Simulation summary

Q: What does r2SCAN+rVV10 give for Bi₂SbAs [R3m, rhombohedral]?
A: The elastic stiffness constant C11 is 74.2 GPa, the elastic stiffness constant C12 is 29.7 GPa, the elastic stiffness constant C13 is 17.8 GPa, the elastic stiffness constant C33 is 33.1 GPa, the elastic stiffness constant C44 is 7.1 GPa and the elastic stiffness constant C14 is -3.5 GPa.

Task: estimate the r2SCAN+U result for Mo₂P₄O₁₅ [P2₁, monoclinic].
Answer: elastic stiffness constant C46 8.6 GPa

Task: estimate the r2SCAN+U result for MnO₂ [Pbcn, orthorhombic].
Answer: elastic stiffness constant C44 144 GPa, elastic stiffness constant C55 162 GPa and elastic stiffness constant C66 197 GPa

Q: What does r2SCAN meta-GGA give for Ca3Pd7Ag2 [R-3m]?
A: The elastic stiffness constant C11 is 164 GPa, the elastic stiffness constant C12 is 81.0 GPa, the elastic stiffness constant C13 is 69.4 GPa, the elastic stiffness constant C33 is 188 GPa, the elastic stiffness constant C44 is 30.4 GPa and the elastic stiffness constant C14 is 9.0 GPa.

Q: What does r2SCAN+rVV10 give for La₂YHfAs₄ [P2/m, monoclinic]?
A: The elastic stiffness constant C46 is 25.0 GPa.

Q: What does r2SCAN meta-GGA give for CaWB₃ [P2₁/m, monoclinic]?
A: The elastic stiffness constant C46 is 13.0 GPa.

Task: estimate the r2SCAN+rVV10 result for C₂₄H₂₂O₄ [P1̄, triclinic].
Answer: elastic stiffness constant C45 2.3 GPa, elastic stiffness constant C46 6.8 GPa and elastic stiffness constant C56 -1.5 GPa

Q: What does r2SCAN meta-GGA give for SrCa₃Ge₂ [Pmc2₁, orthorhombic]?
A: The elastic stiffness constant C11 is 71.9 GPa, the elastic stiffness constant C12 is 30.2 GPa, the elastic stiffness constant C13 is 19.2 GPa, the elastic stiffness constant C22 is 65.8 GPa, the elastic stiffness constant C23 is 20.6 GPa and the elastic stiffness constant C33 is 60.5 GPa.

Q: What does r2SCAN meta-GGA give for La₄Pd₃Ag [Pmm2, orthorhombic]?
A: The elastic stiffness constant C11 is 81.5 GPa, the elastic stiffness constant C12 is 50.6 GPa, the elastic stiffness constant C13 is 54.1 GPa, the elastic stiffness constant C22 is 83.4 GPa, the elastic stiffness constant C23 is 63.7 GPa and the elastic stiffness constant C33 is 82.2 GPa.

Task: estimate the r2SCAN meta-GGA result for Sr₄Pd₂In₃ [C2/m, monoclinic].
Answer: elastic stiffness constant C44 23.5 GPa, elastic stiffness constant C55 12.2 GPa, elastic stiffness constant C66 27.0 GPa, elastic stiffness constant C15 -2.1 GPa, elastic stiffness constant C25 -3.8 GPa and elastic stiffness constant C35 3.5 GPa

Task: estimate the r2SCAN and HSE06 result for Ca₄GdO(BO₃)₃ [Cm, monoclinic].
Answer: elastic stiffness constant C44 28.9 GPa, elastic stiffness constant C55 45.3 GPa, elastic stiffness constant C66 53.1 GPa, elastic stiffness constant C15 2.7 GPa, elastic stiffness constant C25 -0.1 GPa and elastic stiffness constant C35 4.6 GPa

Task: estimate the r2SCAN meta-GGA result for Rb₂Hg₇ [P3̄m1, trigonal].
Answer: elastic stiffness constant C11 22.3 GPa, elastic stiffness constant C12 13.8 GPa, elastic stiffness constant C13 14.1 GPa, elastic stiffness constant C33 24.9 GPa, elastic stiffness constant C44 7.9 GPa and elastic stiffness constant C14 1.9 GPa

Task: estimate the r2SCAN+rVV10 result for ZnInGaTe₂S₂ [P1, triclinic].
Answer: elastic stiffness constant C24 -11.8 GPa, elastic stiffness constant C25 -0.4 GPa, elastic stiffness constant C26 0.0 GPa, elastic stiffness constant C34 -9.8 GPa, elastic stiffness constant C35 0.0 GPa and elastic stiffness constant C36 0.1 GPa

Q: What does r2SCAN+rVV10 and r2SCAN give for YAlSe₃ [Pm, monoclinic]?
A: The elastic stiffness constant C11 is 46.7 GPa, the elastic stiffness constant C12 is 11.9 GPa, the elastic stiffness constant C13 is 19.5 GPa, the elastic stiffness constant C22 is 102 GPa, the elastic stiffness constant C23 is 13.5 GPa and the elastic stiffness constant C33 is 69.5 GPa.

Task: estimate the r2SCAN+rVV10 result for C₁₁H₁₁Br₂N₂Sb [P2₁/m, monoclinic].
Answer: elastic stiffness constant C11 17.0 GPa, elastic stiffness constant C12 12.3 GPa, elastic stiffness constant C13 10.2 GPa, elastic stiffness constant C22 30.3 GPa, elastic stiffness constant C23 6.6 GPa and elastic stiffness constant C33 18.9 GPa

Q: What does r2SCAN meta-GGA give for BaMg3Ga [P21/m]?
A: The elastic stiffness constant C11 is 57.1 GPa, the elastic stiffness constant C12 is 14.8 GPa, the elastic stiffness constant C13 is 12.1 GPa, the elastic stiffness constant C22 is 59.2 GPa, the elastic stiffness constant C23 is 22.6 GPa and the elastic stiffness constant C33 is 48.2 GPa.